{"compound": "Nd2MoTe3O12", "space_group": "Pnma", "method": "r2SCAN+rVV10 shifted to the HSE06 gap", "n(0)": 2.08, "optical dielectric constant": 4.34, "refractive index at a wavelength of 589 nm": 2.14, "optical anisotropy Δn in the long-wavelength limit": 0.138, "birefringence value (Δn) at λ = 589 nm": 0.155, "Abbe number V_d": 27}
{"compound": "K2NiSb2", "space_group": "Cmcm", "method": "r2SCAN+rVV10 shifted to the HSE06 gap", "n(0)": 3.08, "optical dielectric constant": 9.51, "refractive index at a wavelength of 589 nm": 3.31, "optical anisotropy Δn in the long-wavelength limit": 0.678, "birefringence value (Δn) at λ = 589 nm": 2.050, "direct absorption onset at α = 1 μm⁻¹ [eV]": 1.58}
{"compound": "NaHAt", "space_group": "P-1, #2", "method": "r2SCAN+rVV10 shifted to the HSE06 gap", "n(0)": 1.83, "optical dielectric constant": 3.34, "refractive index at a wavelength of 589 nm": 1.89, "optical anisotropy Δn in the long-wavelength limit": 0.040, "birefringence value (Δn) at λ = 589 nm": 0.046, "Abbe number V_d": 19}
{"compound": "Rb2SrPuBr8", "space_group": "P2/m", "method": "r2SCAN+rVV10 shifted to the HSE06 gap", "n(0)": 1.80, "optical dielectric constant": 3.23, "refractive index at a wavelength of 589 nm": 1.73, "optical anisotropy Δn in the long-wavelength limit": 0.059, "birefringence value (Δn) at λ = 589 nm": 0.193, "direct absorption onset at α = 1 μm⁻¹ [eV]": 1.76}
{"compound": "Ba4Co2S4I5", "space_group": "I4/m, #87", "method": "r2SCAN+rVV10 shifted to the HSE06 gap", "n(0)": 2.19, "optical dielectric constant": 4.80, "refractive index at a wavelength of 589 nm": 2.37, "optical anisotropy Δn in the long-wavelength limit": 0.111, "birefringence value (Δn) at λ = 589 nm": 0.161, "direct absorption onset at α = 1 μm⁻¹ [eV]": 2.33}
{"compound": "CuZnF4", "space_group": "C2/c, #15", "method": "r2SCAN shifted to the HSE06 gap", "n(0)": 1.53, "optical dielectric constant": 2.33, "refractive index at a wavelength of 589 nm": 1.54, "optical anisotropy Δn in the long-wavelength limit": 0.057, "birefringence value (Δn) at λ = 589 nm": 0.062, "Abbe number V_d": 69}
{"compound": "K3CdPu2O9", "space_group": "P-3m1, #164", "method": "r2SCAN shifted to the HSE06 gap", "n(0)": 2.22, "optical dielectric constant": 4.92, "refractive index at a wavelength of 589 nm": 2.37, "optical anisotropy Δn in the long-wavelength limit": 0.031, "birefringence value (Δn) at λ = 589 nm": 0.039, "direct absorption onset at α = 1 μm⁻¹ [eV]": 2.49}
{"compound": "CoAlF6", "space_group": "P-1", "method": "r2SCAN+U shifted to the HSE06 gap", "n(0)": 1.53, "optical dielectric constant": 2.35, "refractive index at a wavelength of 589 nm": 1.56, "optical anisotropy Δn in the long-wavelength limit": 0.034, "birefringence value (Δn) at λ = 589 nm": 0.039, "Abbe number V_d": 26}